CdHg$_3$SeTe$_3$ (R3m) by N12 => volume of the conventional unit cell (hexagonal axes) 808.9 Å³, number of atoms in the cell 24